Calculations on Sn6SSe3Te2 (space group Pmm2) with r²SCAN yield a cell volume V (Z = 1) of 348.0 Å³ and a volume per atom of 29.00 Å³.
With r²SCAN+rVV10, we obtain for Cs2SbH (space group I4mm) a cell volume V of 372.8 Å³, a number of formula units Z of 2 and a volume per atom of 46.60 Å³.
Calculations on NaAg2InCl6 (space group R3) with r²SCAN+SOC yield a cell volume V (hexagonal axes) of 728.6 Å³ and a number of formula units Z of 3.
Calculations on BeZnS2 (space group P3m1) with LDA yield a cell volume V of 64.69 Å³ and a number of formula units Z of 1.
With SevenNet-l3i5 (machine-learned potential), we obtain for Ni3In2Bi2 (space group C2/m) a cell volume V (Z = 2) of 276.5 Å³.
Calculations on WMo4Si3 (space group I4/mcm) with PET-MAD-S 1.6 (machine-learned potential) yield a cell volume V (32 atoms) of 457.9 Å³ and a volume per atom of 14.31 Å³.
With PET-OMat-S (machine-learned potential), we obtain for InGaAlN3 (space group Pmm2) a cell volume V (12 atoms) of 151.9 Å³.
Calculations on Cr3TeBr7 (space group P3m1) with r²SCAN+U yield a cell volume V of 313.6 Å³, a number of atoms in the cell of 11 and a volume per atom of 28.51 Å³.
With r²SCAN+U, we obtain for FeTiO3 (space group P-1) a cell volume V of 106.2 Å³, a number of formula units Z of 2 and a volume per atom of 10.62 Å³.
Calculations on RbMg2AsSe (space group I-4m2) with PBEsol yield a cell volume V (10 atoms) of 321.1 Å³.
With MACE-MPA-0 (machine-learned potential), we obtain for Mg3Zn2O5 (space group C2/m) a cell volume V of 197.2 Å³ and a number of formula units Z of 2.
With PET-OMAD-S (machine-learned potential), we obtain for LiGe2P3 (space group Imm2) a cell volume V of 241.3 Å³, a number of formula units Z of 2 and a volume per atom of 20.11 Å³.
Calculations on CdHg4STe4 (space group Imm2) with PBEsol yield a cell volume V of 648.9 Å³ and a number of atoms in the cell of 20.
Calculations on Cu3V2Sb4 (space group P6_3/mmc) with r²SCAN yield a cell volume V (Z = 2) of 330.5 Å³ and a volume per atom of 18.36 Å³.
Calculations on TiNbCN (space group R3m) with PET-OMat-S (machine-learned potential) yield a cell volume V (hexagonal axes, Z = 3) of 127.3 Å³.
Calculations on Fe2MnNiB2 (space group Fmm2) with PET-OMat-S (machine-learned potential) yield a cell volume V of 219.5 Å³, a number of formula units Z of 4 and a volume per atom of 9.145 Å³.